Calculated properties

## Ce2Fe2O5S2 (space group I4/mmm)
r2SCAN results
⟨μ_spin(Fe)⟩ including induced moments: 5 Bohr magnetons

## L21 Fe2NbGa
r2SCAN results
⟨μ_spin(Fe)⟩ including induced moments: 1.68 Bohr magnetons

## TiVZn2 (space group P4/mmm)
r2SCAN results
⟨μ_spin(V)⟩ including induced moments: 1.15 Bohr magnetons

## LiFeBr4 (space group I-4)
r²SCAN+U+rVV10 results
⟨μ_spin(Fe)⟩ including induced moments: 5 Bohr magnetons